Computed values

[r2SCAN] orthorhombic ZrNbB₃ (space group Cmcm, #63): electron–phonon coupling constant times mean square phonon energy in r2SCAN = 467 meV², Allen–Dynes logarithmic average frequency = 38.9 meV